DFT results

| Crystal | Symmetry | Case | lab value | Method | Remark | Electron effective mass [m_e] |
|---|---|---|---|---|---|---|
| SnHfO₄ | No. 9 | - | - | PBEsol | - | 0.99 |
| As₄Se₂S₃ | No. 15 | uniaxial [100] strain of -3.6% | - | MGGAC | - | 0.59 |
| Ag₃CuS₂ | No. 88 | (001) in-plane biaxial strain of -0.8% | - | r2SCAN | - | 0.47 |
| Ba₂AuP | No. 160 | - | - | r2SCAN+rVV10 | - | 0.47 |
| K₃Y₃TeS₈ | No. 166 | - | - | r2SCAN+rVV10 | - | 0.51 |
| C13H10O5 | P-1 | - | - | r2SCAN+rVV10 | - | 19.00 |
| CH₄N₂Se | No. 129 | - | - | SOGGA11 | - | 1.06 |
| CuAsF5 | C2/c | - | - | r2SCAN+rVV10 | - | 20.00 |
| C₃₄H₂₂F₄ | No. 2 | - | - | r2SCAN+rVV10 | - | 1.60 |
| TlCrGeCl6 | P312 | - | - | r2SCAN+U+rVV10 | - | 5.40 |
| Bi3TiNbO9 | I4mm | - | - | r2SCAN | - | 0.47 |
| La₃BeTiS₇ | No. 173 | - | - | r2SCAN | - | 6.70 |
| alpha-Gd₂NCl₃ | - | - | - | r2SCAN | - | 17.00 |
| ordered Mg₀.₂Zn₀.₈S | No. 119 | - | - | r2SCAN+rVV10 | - | 0.21 |
| RbLi₂Bi | No. 59 | - | - | PBEsol | doubtful: the gap is so narrow that the bands may be inverted | 0.10 |
| GdReH9 | P63/mmc | - | - | r2SCAN | - | 2.60 |
| GeNb(PO₄)₃ | No. 161 | - | - | r2SCAN | - | 3.10 |
| AgCo₂F₆ | No. 2 | - | - | r2SCAN+U | - | 4.30 |
| MgCdZn₂Se₂S₂ | No. 8 | - | - | TASK | - | 0.22 |
| Ba₃Al₂N₄ | No. 15 | - | - | r2SCAN | - | 1.00 |
| hexagonal close-packed Ar | - | - | Ar (solid, Fm-3m): electron mass = 0.45 m_e (from Wannier series of CH3I impurity, impurity exciton spectra) | HSE06+D3 | - | 0.60 |
| Cd₃Zn₂S₃Te₂ | No. 119 | - | - | PBEsol | - | 0.08 |
| SnC₂N₂Te₂ | No. 2 | - | - | MGGAC | - | 1.05 |
| Ca2AgTaO6 | P21/m | - | - | r2SCAN | - | 1.70 |